{"formula": "Pt₃Li₂", "sg": "R3̄m", "xc": "r2SCAN", "volume of the conventional unit cell (hexagonal axes, 15 atoms) [Å³]": 210.8, "volume per atom [Å³]": 14.05}
{"formula": "BaAs₂Sb", "sg": "C2/m", "xc": "r2SCAN", "volume of the conventional unit cell [Å³]": 497.0, "number of formula units Z": 4, "volume per atom [Å³]": 31.06}
{"formula": "PdCo₂Fe₃", "sg": "P4/mmm", "xc": "revTPSS", "volume of the conventional unit cell (6 atoms) [Å³]": 71.04}
{"formula": "Zn₂PAs₃", "sg": "Cmc2₁", "xc": "r2SCAN", "volume of the conventional unit cell [Å³]": 517.8, "number of formula units Z": 4, "volume per atom [Å³]": 21.57}